{"compound": "In0.3125Ga0.6875As/Al0.9375Ga0.0625As on GaAs(001)", "method": "HSE06+SOC", "electron barrier from the first layer into the second [eV]": 0.437, "hole barrier from the first layer into the second [eV]": 0.653, "theoretical first layer's gap [eV]": 0.878, "theoretical second layer's gap [eV]": 1.968}
{"compound": "interface of CdSe with Zn0.625Mg0.375Se0.375Te0.625 grown on Zn0.125Cd0.875Se(001)", "method": "HSE06+SOC", "electron barrier from the first layer into the second [eV]": 1.14, "hole barrier from the first layer into the second [eV]": -0.371, "theoretical first layer's gap [eV]": 1.37, "theoretical second layer's gap [eV]": 2.14}
{"compound": "interface of AlSb0.5As0.5 with GaSb0.4375As0.5625 grown on InP(001)", "method": "HSE06+SOC", "electron barrier from the first layer into the second [eV]": -0.446, "hole barrier from the first layer into the second [eV]": -0.430, "theoretical first layer's gap [eV]": 1.57, "theoretical second layer's gap [eV]": 0.690}
{"compound": "interface of In0.625Al0.375As0.4375P0.5625 with Ga0.125In0.875P grown on InP(001)", "method": "HSE06+SOC", "electron barrier from the first layer into the second [eV]": -0.277, "hole barrier from the first layer into the second [eV]": 0.035, "theoretical first layer's gap [eV]": 1.587, "theoretical second layer's gap [eV]": 1.345}
{"compound": "interface of Zn0.875Cd0.125O with Zn0.8125Mg0.1875O grown on GaN(0001)", "method": "HSE06+SOC", "electron barrier from the first layer into the second [eV]": 0.575, "theoretical first layer's gap [eV]": 2.10, "theoretical second layer's gap [eV]": 2.84}
{"compound": "interface of InP with Ga0.1875In0.8125P grown on InP(001)", "method": "HSE06+SOC", "electron barrier from the first layer into the second [eV]": 0.0548, "hole barrier from the first layer into the second [eV]": -0.0708, "theoretical first layer's gap [eV]": 1.38, "theoretical second layer's gap [eV]": 1.37}
{"compound": "interface of β-In0.25Al0.75GaO3 with β-Ga1.75Al0.25O3 grown on β-Ga2O3(010)", "method": "a dielectric-dependent hybrid+SOC", "electron barrier from the first layer into the second [eV]": -0.256, "theoretical first layer's gap [eV]": 5.541, "theoretical second layer's gap [eV]": 5.240}
{"compound": "interface of KSb0.5Nb0.5O3 with KNbO3 grown on KSb0.5Nb0.5O3(001)", "method": "a dielectric-dependent hybrid+SOC", "remark": "this method failed a lab check: barrier for electrons", "electron barrier from the first layer into the second [eV]": -1.174}
{"compound": "interface of GaSb0.8125P0.1875 with CdSe0.5625S0.4375 grown on CdSe0.5625S0.4375(110)", "method": "HSE06+SOC", "remark": "this method failed a lab check: barrier for electrons", "electron barrier from the first layer into the second [eV]": -0.590}
{"compound": "interface of Ga0.5In0.5As with Al0.5Ga0.5As0.4375Sb0.5625 grown on InP(001)", "method": "HSE06+SOC", "electron barrier from the first layer into the second [eV]": 0.963, "hole barrier from the first layer into the second [eV]": -0.227, "theoretical first layer's gap [eV]": 0.652, "theoretical second layer's gap [eV]": 1.39}
{"compound": "KTa0.5Nb0.5O3/AgTaO3 on KTa0.5Nb0.5O3(001)", "method": "a dielectric-dependent hybrid+SOC", "remark": "this method failed a lab check: barrier for electrons", "electron barrier from the first layer into the second [eV]": 0.519}
{"compound": "interface of GaSb0.9375As0.0625 with AlAs grown on In0.49Ga0.51As(110)", "method": "HSE06+SOC", "electron barrier from the first layer into the second [eV]": 0.0792, "hole barrier from the first layer into the second [eV]": 1.36, "theoretical first layer's gap [eV]": 0.384, "theoretical second layer's gap [eV]": 1.83}
{"compound": "interface of Ga0.875Al0.125As with Ga0.625Al0.375As grown on GaAs(001)", "method": "HSE06+SOC", "electron barrier from the first layer into the second [eV]": 0.230, "hole barrier from the first layer into the second [eV]": 0.143, "theoretical first layer's gap [eV]": 1.44, "theoretical second layer's gap [eV]": 1.81}
{"compound": "interface of Ga0.875In0.125N with Al0.6875In0.3125N grown on GaN(0001)", "method": "HSE06+SOC", "electron barrier from the first layer into the second [eV]": 0.145, "theoretical first layer's gap [eV]": 2.75, "theoretical second layer's gap [eV]": 2.91}
{"compound": "interface of InAs with Hg0.125Zn0.375Cd0.5Se0.5625Te0.4375 grown on InAs(110)", "method": "HSE06+SOC", "remark": "this method failed a lab check: barrier for electrons", "electron barrier from the first layer into the second [eV]": 0.542}
{"compound": "In0.9375Ga0.0625As0.9375Sb0.0625/In0.3125Al0.1875Ga0.5As0.8125Sb0.1875 on In0.5Al0.5As(001)", "method": "HSE06+SOC", "electron barrier from the first layer into the second [eV]": 0.520, "hole barrier from the first layer into the second [eV]": 0.148, "theoretical second layer's gap [eV]": 0.885}
{"compound": "In0.1875Ga0.8125As0.4375Sb0.5625/ZnSe0.25Te0.75 on GaSb(110)", "method": "HSE06+SOC", "remark": "this method failed a lab check: barrier for electrons", "electron barrier from the first layer into the second [eV]": 0.761}
{"compound": "Al0.6875Ga0.3125As/In0.375Ga0.625P on GaAs(001)", "method": "HSE06+SOC", "electron barrier from the first layer into the second [eV]": -0.057, "hole barrier from the first layer into the second [eV]": 0.054, "theoretical first layer's gap [eV]": 1.954, "theoretical second layer's gap [eV]": 1.951}
{"compound": "interface of Al0.9375In0.0625N with Ga0.1875Al0.8125N grown on AlN(0001)", "method": "HSE06+SOC", "electron barrier from the first layer into the second [eV]": 0.092, "theoretical first layer's gap [eV]": 4.974, "theoretical second layer's gap [eV]": 5.180}
{"compound": "interface of MgSe with ZnTe grown on MgSe(001)", "method": "HSE06+SOC", "electron barrier from the first layer into the second [eV]": 0.409, "hole barrier from the first layer into the second [eV]": -1.91, "theoretical first layer's gap [eV]": 3.52, "theoretical second layer's gap [eV]": 2.02}
{"compound": "In0.125Al0.875As0.875P0.125/AlAs on GaAs(001)", "method": "HSE06+SOC", "electron barrier from the first layer into the second [eV]": -0.0130, "hole barrier from the first layer into the second [eV]": 0.0808, "theoretical first layer's gap [eV]": 1.90, "theoretical second layer's gap [eV]": 1.97}
{"compound": "interface of KTaO3 with AgSb0.75Ta0.25O3 grown on SrTiO3(001)", "method": "a dielectric-dependent hybrid+SOC", "remark": "this method failed a lab check: barrier for electrons", "electron barrier from the first layer into the second [eV]": -0.897}
{"compound": "In0.5Al0.3125Ga0.1875As/In0.3125Ga0.6875As0.9375Sb0.0625 on InP(110)", "method": "HSE06+SOC", "electron barrier from the first layer into the second [eV]": -0.292, "hole barrier from the first layer into the second [eV]": -0.297, "theoretical first layer's gap [eV]": 1.105, "theoretical second layer's gap [eV]": 0.516}
{"compound": "interface of Ga0.3125Al0.6875Sb with AlSb grown on AlSb(110)", "method": "HSE06+SOC", "electron barrier from the first layer into the second [eV]": 0.056, "hole barrier from the first layer into the second [eV]": 0.158, "theoretical first layer's gap [eV]": 1.329, "theoretical second layer's gap [eV]": 1.543}
{"compound": "interface of Cd0.4375Mg0.5625Se0.3125Te0.6875 with Cd0.4375Mg0.5625Se0.625Te0.375 grown on Zn0.25Cd0.75Te(001)", "method": "HSE06+SOC", "electron barrier from the first layer into the second [eV]": -0.144, "hole barrier from the first layer into the second [eV]": 0.114, "theoretical first layer's gap [eV]": 1.96, "theoretical second layer's gap [eV]": 1.93}
{"compound": "interface of Al0.5In0.5P with Al0.625Ga0.375P0.75Sb0.25 grown on GaAs(001)", "method": "HSE06+SOC", "electron barrier from the first layer into the second [eV]": -0.043, "hole barrier from the first layer into the second [eV]": -0.633, "theoretical first layer's gap [eV]": 2.199, "theoretical second layer's gap [eV]": 1.523}
{"compound": "interface of KTaO3 with Na0.5K0.5NbO3 grown on Na0.5K0.5NbO3(001)", "method": "a dielectric-dependent hybrid+SOC", "remark": "this method failed a lab check: barrier for electrons", "electron barrier from the first layer into the second [eV]": -0.549}
{"compound": "interface of CaTi0.25Zr0.75O3 with YScO3 grown on SrTiO3(001)", "method": "a dielectric-dependent hybrid+SOC", "remark": "this method failed a lab check: barrier for electrons", "electron barrier from the first layer into the second [eV]": 2.070}